compound; space group; method; remark; result
CaMnO3; P63/mmc; r2SCAN; not the ground state; "unit-cell volume 221.2 Å³; number of formula units Z 4; volume per atom 11.06 Å³"
CaZn2F6; P63/mcm, no. 193; r2SCAN; -; "unit cell volume 235.8 Å³; number of formula units Z 2; volume per atom 13.10 Å³"
ordered ZnS0.5Se0.5; F-43m, no. 216; PET-MAD-S 1.6 (machine-learned potential); -; "conventional cell volume 1352 Å³; number of atoms in the cell 64; volume per atom 21.13 Å³"
Cu9AlIn2; Immm, no. 71; PET-OMat-S (machine-learned potential); -; "volume of the conventional unit cell 327.1 Å³; number of formula units Z 2"
NiAuPd3Ga; P-6m2, no. 187; PBEsol; -; "unit-cell volume (Z = 1) 86.76 Å³; volume per atom 14.46 Å³"
SiPb; Iba2; PET-MAD-S 1.6 (machine-learned potential); -; "unit cell volume 440.2 Å³; number of atoms in the cell 16"
Mo5W4; P-3m1; r²SCAN+SOC; -; "cell volume (Z = 1) 141.8 Å³; volume per atom 15.75 Å³"
SnGe3; P3m1, no. 156; PBE; -; "unit cell volume 107.6 Å³; number of formula units Z 1"
Al3B3As4Sb2; P3m1, no. 156; SevenNet-l3i5+D3(BJ) (machine-learned potential); -; "cell volume V 229.6 Å³; number of atoms in the cell 12"
ZrSi2C3; Imm2; PET-OMat-S (machine-learned potential); -; "volume of the conventional unit cell 147.4 Å³; number of atoms in the cell 12"
C16H16NO2Ru; P-1, no. 2; r²SCAN+rVV10; -; "unit cell volume 667.4 Å³; number of atoms in the cell 72"
Ra2GaO3Cl; P4/nmm, no. 129; r2SCAN; -; cell volume (Z = 2) 266.4 Å³
MoWS3Se; P3m1, no. 156; PBE+D3(BJ); -; "cell volume V 107.5 Å³; number of formula units Z 1; volume per atom 17.92 Å³"
InGa2AlO6; Cm, no. 8; PBE; -; "unit cell volume 232.1 Å³; number of formula units Z 2"
LaYFe2Ge2Si4; Amm2, no. 38; HSE06; -; unit-cell volume (Z = 2) 332.4 Å³
LiAlS2; R-3m, no. 166; r2SCAN; -; "volume of the conventional unit cell (hexagonal axes) 233.8 Å³; number of formula units Z 3"
BaSrAl2Ga2O8; P-3, no. 147; r2SCAN; -; "unit cell volume 196.7 Å³; number of formula units Z 1"
CuTa2S4; Pnma, no. 62; r²SCAN+D4; -; unit-cell volume (28 atoms) 498.4 Å³
Sr3Zr2O7; I4/mmm, no. 139; r2SCAN; -; "volume of the conventional unit cell 359.0 Å³; number of formula units Z 2"
Ga2AlB2As5; R3m, no. 160; PBEsol; -; unit cell volume (hexagonal axes, 60 atoms) 1139 Å³
HfFeNiSi2; I-4m2, no. 119; PBEsol; -; cell volume V (Z = 2) 131.6 Å³
Lu4SnC2Sb; P-6m2, no. 187; HSE06; -; cell volume (Z = 1) 164.9 Å³
full-Heusler Co2MnGa; -; HSE06; doubtful; "unit cell volume 216.4 Å³; number of formula units Z 4; volume per atom 13.53 Å³"
IrSn2; Fm-3m, no. 225; PW91; -; volume of the unit cell (12 atoms) 269.8 Å³